First-principles data

Calculations on SrNb(PO₄)₂ in C2/m with r2SCAN yield a valence-band separation E_v1 − E_v2 within the VBM spin channel of 2.86 eV.
With r2SCAN+U+rVV10, we obtain for CsNiMnCl₆ in C2 a valence-band separation E_v1 − E_v2 within the VBM spin channel of 0.32 eV.
Calculations on SrVO₃ in P1̄ with r2SCAN+U yield a valence-band separation E_v1 − E_v2 within the VBM spin channel of 0.02 eV.
With r2SCAN+U+rVV10, we obtain for Cs2MoSCl5 in I4mm a valence-band separation E_v1 − E_v2 within the VBM spin channel of 0.03 eV.